Calculated properties

* amorphous aluminum silicon oxide (Si/(Al+Si) = 0.31): r²SCAN+rVV10 (remark: a learned potential made the glass) vibrational entropy at 300 K 1.62 k_B per atom, zero-point energy 95.5 meV/atom
* Sc₅CoAl₄ (space group P4/mmm): DFT (r2SCAN) energy above hull 3 meV/atom, cohesive energy 4.38 eV/atom, states at Fermi level 0.37 per eV per atom, unenhanced Sommerfeld coefficient 8.7 mJ/(mol K²), density 3.51 g/cm³
* CuPtCo₂O₄ (space group P2/c): PBEsol+DMFT electronic heat capacity coefficient γ 3.800 mJ/(mol K²)
* ordered Hg₀.₇₅Cd₀.₂₅Te (space group Pmn2₁): r²SCAN+rVV10 energy above hull 10 meV/atom, cohesive energy 1.94 eV/atom, states at Fermi level 0.003 per eV per atom, unenhanced Sommerfeld coefficient 0.016 mJ/(mol K²), density 7.32 g/cm³, formation energy with spin-orbit coupling -0.251 eV/atom
* K₂Te₃ (space group Pnma): r²SCAN+rVV10 vibrational entropy (50 K) 52.5 J/(mol K), vibrational entropy (100 K) 117.0 J/(mol K), vibrational entropy (200 K) 196.5 J/(mol K), vibrational entropy (298 K) 244.5 J/(mol K), vibrational entropy (600 K) 331.0 J/(mol K), vibrational entropy (1000 K) 394.5 J/(mol K)
* IrPdSb (space group P21/m): DFT (r2SCAN) energy above hull 91 meV/atom, cohesive energy 4.84 eV/atom, states at Fermi level 0.20 per eV per atom, unenhanced Sommerfeld coefficient 1.41 mJ/(mol K²), density 13.16 g/cm³, formation energy with spin-orbit coupling -0.225 eV/atom
* Fe₂AlSi (space group P4/mmm): PBEsol+DMFT electronic heat capacity coefficient γ 12.236 mJ/(mol K²)
* PtTe₂Br (space group C2/m): r²SCAN+rVV10 energy above hull 10 meV/atom, cohesive energy 3.58 eV/atom, states at Fermi level 0.40 per eV per atom, unenhanced Sommerfeld coefficient 3.76 mJ/(mol K²), density 8.44 g/cm³, formation energy with spin-orbit coupling -0.422 eV/atom
* Sc₄Ru₂RhGa (space group R3̄m): DFT (r2SCAN) energy above hull 27 meV/atom, cohesive energy 5.38 eV/atom, states at Fermi level 0.61 per eV per atom, unenhanced Sommerfeld coefficient 11.44 mJ/(mol K²), density 6.83 g/cm³
* K₃Tl₅Br₈ (space group R3̄m): r²SCAN+rVV10 vibrational entropy (50 K) 245 J/(mol K), vibrational entropy (100 K) 470 J/(mol K), vibrational entropy (200 K) 733 J/(mol K), vibrational entropy (298 K) 890 J/(mol K), vibrational entropy (600 K) 1166 J/(mol K), vibrational entropy (1000 K) 1370 J/(mol K)
* Mg₄Co₇P₆ (space group Im3̄m): DFT (r2SCAN) energy above hull 69 meV/atom, cohesive energy 4.09 eV/atom, states at Fermi level 0.32 per eV per atom, unenhanced Sommerfeld coefficient 13.1 mJ/(mol K²), density 5.64 g/cm³
* Au₃NbSe₂Te₂ (space group Cmm2): DFT (r2SCAN) lowest optical phonon at the zone centre (negative if imaginary) 31.66 cm⁻¹, mean linear thermal expansion coefficient at 300 K 11.79 10⁻⁶/K, mean Grüneisen parameter at 300 K 0.854, heat capacity at constant pressure at 300 K 194.16 J/(mol K), entropy at 298.15 K 357.36 J/(mol K)
* Mg₃MoN₃ (space group Cmcm): PBEsol+DMFT electronic heat capacity coefficient γ 2.751 mJ/(mol K²)
* Cs₂AcU₃O₁₂ (space group R3̄m): DFT (r2SCAN) energy above hull 66 meV/atom, cohesive energy 6.14 eV/atom, states at Fermi level 0.52 per eV per atom, unenhanced Sommerfeld coefficient 22.1 mJ/(mol K²), density 6.63 g/cm³, formation energy with spin-orbit coupling -3.121 eV/atom
* LaAcCuSe₄ (space group P2₁/m): r²SCAN+rVV10 energy above hull 0.0 meV/atom, cohesive energy 5.06 eV/atom, states at Fermi level 0.08 per eV per atom, unenhanced Sommerfeld coefficient 1.26 mJ/(mol K²), density 6.92 g/cm³, formation energy with spin-orbit coupling -1.772 eV/atom
* RbLuSe₂ (space group R3̄m): PET-OMAD-S (machine-learned potential) lowest optical phonon at the zone centre (negative if imaginary) 73.31 cm⁻¹, mean linear thermal expansion coefficient at 300 K 16.34 10⁻⁶/K, thermal expansion coefficient across the c axis at 300 K 15.51 10⁻⁶/K, thermal expansion coefficient along the c axis at 300 K 18.00 10⁻⁶/K, mean Grüneisen parameter at 300 K 1.325, heat capacity at constant pressure at 300 K 99.20 J/(mol K)